Calculated properties

[WC] Sn3N4 [R-3m, #166] (remark: without LO-TO splitting): highest phonon wavenumber at q = 0 (without LO–TO splitting) = 617 cm-1